Calculated properties

HfO2(010) [Pbca] on top of PrN(100) by r2SCAN+rVV10 with HSE06 band edges (remark: 4f levels left out) => valence band offset Ev(HfO2) − Ev(PrN) -2.27 eV, conduction band offset Ec(HfO2) − Ec(PrN) 3.32 eV
ScAl3C3(10-10) on top of Li2O(111) by r2SCAN+rVV10 with HSE06 band edges => valence band offset Ev(ScAl3C3) − Ev(Li2O) 3.27 eV, conduction band offset Ec(ScAl3C3) − Ec(Li2O) -2.66 eV
MgGeN2(010) on top of TiO2(112) [I41/amd] by r2SCAN+rVV10 with HSE06 band edges => valence band offset Ev(MgGeN2) − Ev(TiO2) 0.553 eV, conduction band offset Ec(MgGeN2) − Ec(TiO2) 1.13 eV
Ibam Ba2ZnSb2(010) on I4/mmm Ca4P2O(001) by r2SCAN+rVV10 with HSE06 band edges => valence band offset Ev(Ba2ZnSb2) − Ev(Ca4P2O) 0.94 eV, conduction band offset Ec(Ba2ZnSb2) − Ec(Ca4P2O) -0.48 eV
C2/c YNbO4(22-1) on C2/c SrGeO3(10-1) by r2SCAN+rVV10 with HSE06 band edges => valence band offset Ev(YNbO4) − Ev(SrGeO3) 0.288 eV, conduction band offset Ec(YNbO4) − Ec(SrGeO3) 0.203 eV
MgSe2(100) on top of ZnGeP2(110) by r2SCAN+rVV10 with HSE06 band edges => valence band offset Ev(MgSe2) − Ev(ZnGeP2) -0.50 eV, conduction band offset Ec(MgSe2) − Ec(ZnGeP2) 0.30 eV
ThSe2(101) on top of CaH2(001) by r2SCAN+rVV10 with HSE06 band edges => valence band offset Ev(ThSe2) − Ev(CaH2) -0.29 eV, conduction band offset Ec(ThSe2) − Ec(CaH2) -3.37 eV
cubic ZnS(110) on top of TiO2(100) [P42/mnm] by r2SCAN+rVV10 with HSE06 band edges => valence band offset Ev(ZnS) − Ev(TiO2) 1.81 eV, conduction band offset Ec(ZnS) − Ec(TiO2) 1.84 eV
AgCd2GaS4(110) on top of Zr3N4(100) by r2SCAN+rVV10 with HSE06 band edges => valence band offset Ev(AgCd2GaS4) − Ev(Zr3N4) -0.31 eV, conduction band offset Ec(AgCd2GaS4) − Ec(Zr3N4) -0.04 eV
hexagonal MoTe2(0001) on top of Be2C(111) by r2SCAN+rVV10 with HSE06 band edges => valence band offset Ev(MoTe2) − Ev(Be2C) -0.625 eV, conduction band offset Ec(MoTe2) − Ec(Be2C) -1.33 eV
cubic GeTe(100) on top of InSe(0001) [P63/mmc], lattice match 2 by r2SCAN+rVV10 with HSE06 band edges => valence band offset Ev(GeTe) − Ev(InSe) 1.40 eV, conduction band offset Ec(GeTe) − Ec(InSe) 0.555 eV
hexagonal BN(0001) on top of tetragonal GeO2(110) by r2SCAN+rVV10 with HSE06 band edges => valence band offset Ev(BN) − Ev(GeO2) 2.72 eV, conduction band offset Ec(BN) − Ec(GeO2) 4.49 eV
R-3m KYS2(10-14) on Fddd Ag2SeO4(011) by r2SCAN+rVV10 with HSE06 band edges => valence band offset Ev(KYS2) − Ev(Ag2SeO4) 0.731 eV, conduction band offset Ec(KYS2) − Ec(Ag2SeO4) 1.95 eV
GaSb(100) on top of CaS(100) by r2SCAN+rVV10 with HSE06 band edges => valence band offset Ev(GaSb) − Ev(CaS) 2.31 eV, conduction band offset Ec(GaSb) − Ec(CaS) -0.47 eV
F-43m GaAs(110) on R-3 CaSnO3(10-14) by r2SCAN+rVV10 with HSE06 band edges => valence band offset Ev(GaAs) − Ev(CaSnO3) 3.31 eV, conduction band offset Ec(GaAs) − Ec(CaSnO3) -0.187 eV
NaBr(100) on top of CaMg2N2(0001) by r2SCAN+rVV10 with HSE06 band edges => valence band offset Ev(NaBr) − Ev(CaMg2N2) -3.29 eV, conduction band offset Ec(NaBr) − Ec(CaMg2N2) -1.25 eV
cubic GaN(110) on top of YScO3(100) by r2SCAN+rVV10 with HSE06 band edges => valence band offset Ev(GaN) − Ev(YScO3) 1.52 eV, conduction band offset Ec(GaN) − Ec(YScO3) -1.78 eV
K3Bi(0001) on top of Si(111) by r2SCAN+rVV10 with HSE06 band edges => valence band offset Ev(K3Bi) − Ev(Si) 0.458 eV, conduction band offset Ec(K3Bi) − Ec(Si) -0.488 eV
MnTiO3(0001) on top of BaAgP(0001) by r2SCAN+rVV10 with HSE06 band edges => valence band offset Ev(MnTiO3) − Ev(BaAgP) -2.73 eV, conduction band offset Ec(MnTiO3) − Ec(BaAgP) -0.10 eV
SrZrN2(10-14) on top of TiO2(100) [P42/mnm] by r2SCAN+rVV10 with HSE06 band edges => valence band offset Ev(SrZrN2) − Ev(TiO2) 2.83 eV, conduction band offset Ec(SrZrN2) − Ec(TiO2) 0.602 eV
InGaAs2(100) [zincblende (110)] on top of CdSnP2(110) by r2SCAN+rVV10 with dielectric-dependent hybrid r2SCAN band edges (remark: not checked against measurements) => valence band offset Ev(InGaAs2) − Ev(CdSnP2) 0.43 eV, conduction band offset Ec(InGaAs2) − Ec(CdSnP2) -0.27 eV
GeSb2Te4(0001) on top of WS2(0001) by r2SCAN+rVV10 with HSE06 band edges => valence band offset Ev(GeSb2Te4) − Ev(WS2) 0.809 eV
KAs(001) on top of KErS2(0001) by r2SCAN+rVV10 with HSE06 band edges (remark: 4f levels left out) => valence band offset Ev(KAs) − Ev(KErS2) 1.57 eV, conduction band offset Ec(KAs) − Ec(KErS2) -0.286 eV
LaCuOS(001) on top of DyNiSb(100) by r2SCAN+rVV10 with HSE06 band edges (remark: 4f levels left out) => valence band offset Ev(LaCuOS) − Ev(DyNiSb) -1.21 eV, conduction band offset Ec(LaCuOS) − Ec(DyNiSb) 1.22 eV